DFT results

Ir4Zn3Si in I4/mmm by r2SCAN meta-GGA => unit cell volume 212.6 Å³, number of atoms in the cell 16
cubic Au1 Pd1 Sc1 Zn1 in F-43m by r2SCAN meta-GGA => conventional cell volume 264.6 Å³, number of formula units Z 4
La2Rh3Au in R-3m by HISS+SOC => conventional cell volume (hexagonal axes, Z = 3) 345.4 Å³
rhombohedral Ir1 O8 Ru3 in R-3 by DFT (PBEsol) => unit cell volume (hexagonal axes) 338.0 Å³, number of formula units Z 3
monoclinic Al2 Hf2 O7 in C2/m by MACE-MPA-0 (machine-learned potential) => cell volume 280.3 Å³, number of atoms in the cell 22
MnNi2Al in Fm-3m by DFT (PBEsol) => unit cell volume (Z = 4) 186.3 Å³
AgC2Sb in C2/m by r2SCAN+rVV10 => cell volume V 2627 Å³, number of formula units Z 40, volume per atom 16.42 Å³
cubic Mg3 Y1 in Pm-3m by HSEsol => volume of the unit cell 100.1 Å³, number of formula units Z 1
monoclinic B2 Mg3 N4 in P2_1/m by r2SCAN meta-GGA => cell volume 447.1 Å³, number of formula units Z 4
NaTlS2O7 in P-1 by r2SCAN meta-GGA => cell volume (Z = 2) 322.3 Å³
tetragonal Cr1 Mn8 in I4/mmm by PET-OMat-S (machine-learned potential) => conventional cell volume 202.1 Å³, number of atoms in the cell 18
orthorhombic Al1 Ga1 O4 Zn1 in Imma by r2SCAN meta-GGA => cell volume 276.4 Å³, number of atoms in the cell 28, volume per atom 9.870 Å³
monoclinic ordered Sn0.75Ge0.25O2 in C2/m by rigid-ion Morse (force field) => cell volume V (24 atoms) 270.7 Å³, volume per atom 11.28 Å³
tetragonal Co1 Cu3 Sc4 in P4/mmm by MACE-MPA-0 (machine-learned potential) => conventional cell volume (8 atoms) 134.2 Å³
Ba2IrGa3 in P63/mmc by r2SCAN meta-GGA => unit-cell volume (Z = 2) 291.8 Å³, volume per atom 24.32 Å³
monoclinic Ca1 Ga4 O7 in C2/c by DFT (PBEsol) => volume of the conventional unit cell (48 atoms) 649.3 Å³, volume per atom 13.53 Å³